Sr0.5Pb0.5Hf0.5Ti0.5O3/SrTiO3 on SrTiO3(001)
functional: a dielectric-dependent hybrid + spin-orbit coupling
VBM of Sr0.5Pb0.5Hf0.5Ti0.5O3 relative to SrTiO3: 0.802 eV
computed bandgap of Sr0.5Pb0.5Hf0.5Ti0.5O3: 3.354 eV
computed bandgap of SrTiO3: 3.447 eV

Zr3TiN4 (R-3m)
functional: DFT-PBEsol
bulk elastic modulus: 273 GPa